First-principles data

Crystal; Symmetry; Functional; Remark; Result
BaCo2CO; Fmmm; DFT (PBEsol); -; total magnetic moment 0.00 μB/formula unit
ScF3; Fd-3m; r2SCAN meta-GGA; -; total spin moment 0.00 μB per formula unit
BeAl4S7; C2/m; r2SCAN meta-GGA; -; total magnetic moment per formula unit 0.00 μB
MnCoIn2; P4/mmm; DFT (PBE); another spin order may be lower; total magnetic moment per formula unit 4.00 μB
EuNiCu2; R3m; TASK; another spin order may be lower; net moment 7.17 μB/formula unit
Pa2Zn; I4/mcm; DFT (PBE); -; magnetic moment 0.00 μB/formula unit
Ni5Zn3GaAs; R3m; r²SCAN+rVV10; -; total magnetic moment 0.00 μB per formula unit
Ga11Si36BC36N12; Cm; r2SCAN meta-GGA; -; magnetic moment per formula unit 0.00 μB
FeCoSi; P-3m1; r2SCAN meta-GGA; -; total magnetization per formula unit 3.0 μ_B
Al2HfSe5; P3m1; r²SCAN+rVV10; -; magnetic moment 0.00 μB per formula unit
Nb2Ga7C; R-3m; r2SCAN meta-GGA; -; net magnetic moment 0.00 μB/formula unit
LaMnSi3; I4mm; r2SCAN meta-GGA; -; magnetic moment per formula unit 2.35 μB
Ag3As2; P2/m; r²SCAN+rVV10; -; total moment μ_tot 0.00 μB per formula unit
CuMn2IO6; R3; HISS; another spin order may be lower; total moment μ_tot 8.0 μB per formula unit
τ-Zr(HPO4)2; -; r2SCAN meta-GGA; -; magnetic moment per formula unit 0.00 μB
Ag2CrBr6; R-3; MGGAC; another spin order may be lower; total magnetic moment 2.01 μB/formula unit
La2Ni3RuP4; P-4m2; r2SCAN meta-GGA; -; total magnetic moment per formula unit 0.63 μB
hexagonal perovskite BaNiO3; -; r2SCAN meta-GGA; -; total magnetization per formula unit 0.00 μ_B
double perovskite Ba2NiWO6; -; MS2; other calculations of this phase find no net moment; magnetic moment per formula unit 2.0 μB
Cu2CoBr4; I-42m; PBEsol+U; other calculations of this phase find no net moment; total spin moment per formula unit 3.00 μB
Mn2SSe; R-3m; DFT (PBEsol); -; total spin moment 0.00 μB per formula unit
Co4Si3O12; I-42d; r2SCAN meta-GGA; -; magnetic moment 0.00 μB/formula unit
Ni(NO3)2; P21/c; r²SCAN+U; -; magnetic moment 0.00 μB/formula unit
In5As4P; C2; r²SCAN+rVV10; -; net moment 0.00 μB/formula unit
Fe4Pt2Pd3; C2/m; DFT (PBEsol); -; total magnetic moment per formula unit 13.50 μB
MgSb2O6; P-31m; r2SCAN meta-GGA; -; total magnetic moment 0.00 μB per formula unit
Au2Mn; C2/m; BEEF-vdW; another spin order may be lower; total magnetization per formula unit 4.12 μ_B
Na2VO3; Pnma; r2SCAN meta-GGA; the magnetic order is undecided; magnetic moment per formula unit 1.00 μB
Ti2NbGa; I4/mmm; r2SCAN meta-GGA; -; net moment per formula unit 0.00 μB
Mn6C2O; Cmmm; HSE12; another spin order may be lower; total spin moment 21.18 μB/formula unit
Bi3AsTe3; P2_1/m; r²SCAN+rVV10; -; magnetic moment per formula unit 0.00 μB
Ba2NiRuO6; P-3m1; r2SCAN meta-GGA; -; total moment μ_tot 4.0 μB per formula unit